First-principles data

formula & symmetry & method & volume of the conventional unit cell (4 atoms) [Å³] \\
\hline
CrMoC2 & P-6m2 & r2SCAN & 37.32 \\
niobium molybdenum nitride NbMoN2 & P4/mmm, no. 123 & MACE-MPA-0 (machine-learned potential) & 43.38 \\